C$_{14}$H$_8$Br$_2$S$_2$ (C2/c, #15) | HSE | theoretical smallest direct gap: 3.79 eV | theoretical E$_g$ (with SOC): 3.74 eV
SnNpLi$_2$Br$_8$ (P$\bar{1}$, #2) | HSE | theoretical smallest direct gap: 1.80 eV
CuNa$_3$H$_4$ (Pmn2$_1$, #31) | HSE | theoretical smallest direct gap: 3.22 eV | theoretical E$_g$ (with SOC): 3.21 eV
C6H4BrClO (P21/c) | HSE | theoretical smallest direct gap: 4.47 eV | theoretical E$_g$ (with SOC): 4.47 eV
NpCaLiO$_5$ (C2/c, #15) | r²SCAN | theoretical smallest direct gap: 1.16 eV | theoretical E$_g$ (with SOC): 0.93 eV
AuKI$_4$ (P2$_1$/c, #14) | HSE | theoretical smallest direct gap: 0.94 eV | theoretical E$_g$ (with SOC): 0.81 eV | theoretical min. direct gap (incl. SOC): 0.81 eV
TmO$_2$H$_2$Cl (P2$_1$/m, #11) | HSE (remark: 4f levels left out) | theoretical smallest direct gap: 6.27 eV
YRhTiO5 (P21/c) | r²SCAN | theoretical smallest direct gap: 1.75 eV
PaY$_2$NaS$_6$ (R3, #146) | HSE | theoretical smallest direct gap: 3.35 eV | theoretical E$_g$ (with SOC): 3.20 eV | theoretical min. direct gap (incl. SOC): 3.23 eV
C$_{12}$H$_{14}$N$_2$S$_6$ (P$\bar{1}$, #2) | HSE | theoretical smallest direct gap: 1.73 eV | theoretical E$_g$ (with SOC): 1.63 eV
InRbS$_2$ (C2/c, #15) | HSE | theoretical smallest direct gap: 3.28 eV | theoretical E$_g$ (with SOC): 3.26 eV
CrNaSi$_2$O$_6$ (C2/c, #15) | rev-vdW-DF2 | theoretical smallest direct gap: 2.12 eV
NiTe$_6$O$_{13}$ (R$\bar{3}$, #148) | HSE | theoretical smallest direct gap: 4.25 eV | theoretical E$_g$ (with SOC): 4.12 eV